{"compound": "hexagonal diamond Si", "space_group": "P6₃/mmc", "system": "+3% equibiaxial strain in (10-10), other strain components zero", "lab value": "unstrained Si (Fd-3m): smallest direct gap 3.4 eV (300 K)", "method": "B3LYP", "calculated minimum direct band gap [eV]": 2.146}
{"compound": "Ta₂VB₆", "space_group": "R-3m", "method": "RPBE", "remark": "doubtful: it includes the strain energy of another functional's geometry", "E_f [eV per atom]": -0.68}
{"compound": "ZrTiSi", "space_group": "R3m", "method": "r²SCAN", "density of electronic states g(E) within roughly 0.2 eV on either side of the Fermi level [states/eV per atom]": 0.442, "average Fermi velocity [10⁵ m/s]": 2.532}
{"compound": "CaBe2N2", "space_group": "P-3m1", "method": "HSE", "calculated band-gap energy [eV]": 3.08}
{"compound": "GaIBr₄Cl₄", "space_group": "P1", "method": "HSE", "calculated band-gap energy [eV]": 2.68}
{"compound": "HfNbMo4", "space_group": "C2/m", "method": "r²SCAN", "magnetic moment [μ_B/atom]": 0.00}
{"compound": "BaCr₂H₆", "space_group": "Cmmm", "method": "r²SCAN", "crystal density [g/cm³]": 3.88, "atomisation energy per atom [eV per atom]": 2.84}
{"compound": "HfSnS₃", "space_group": "Pnma", "lab value": "density 5.578 g/cm³ (orthorhombic, calculated from X-ray cell)", "method": "r²SCAN", "crystal density [g/cm³]": 5.29, "decomposition energy (negative if stable) [meV/atom]": -15, "atomisation energy per atom [eV per atom]": 4.99}